Simulation summary

At the DFT-r2SCAN level, NpCe$_2$Na$_3$S$_6$ [C2/m, #12] shows a hull distance of 0.0 meV/atom, a cohesive energy of 4.81 eV/atom, a ρ of 4.37 g/cm3 and an E$_{form}$ (SOC) of -2.024 eV/atom. According to DFT-HSE06, In$_2$Zn$_2$CaBa [P$\bar{3}$m1, #164] has an atomic volume of 27.8 Å³/atom. According to r2SCAN+rVV10 with HSE06 band edges, Fd-3m ZrMo2(110) on Pnma Sb2S3(100), fit 2 (remark: this method failed a lab check: a barrier's change between two metals on one substrate) has a barrier height Φ$_{Bn}$ of 0.604 eV and a barrier height Φ$_{Bp}$ of 1.18 eV. According to DFT-r2SCAN, Ca4Al2Si2O11 [C2] (at 600 K) has a phonon thermal conductivity in the a direction inside one 100 nm grain of 2.5 W m-1 K-1, a lattice thermal conductivity along the b axis within a single 100 nm grain of 2.2 W m-1 K-1 and a lattice thermal conductivity along the c axis within a single 100 nm grain of 2.3 W m-1 K-1.